crystal; space group; system; theory; energy of formation [eV/atom]
V1.75Ga0.25O3; C2/c, #15; random solid solution; r²SCAN+U; -2.46